Crystal; Space group; System; Functional; Highest PBEsol+U+V on-site magnetic moment [Bohr magnetons]
α-sodium ferrite; R-3m; element: Fe; PBEsol+U+V (U and V by linear response); 3.97
Fe13Zr2O20; I-4; element: Fe; PBEsol+U+V (U and V by linear response); 3.87
palladinite (palladium monoxide); -; element: Pd; PBEsol+U+V (U and V by linear response); 0.00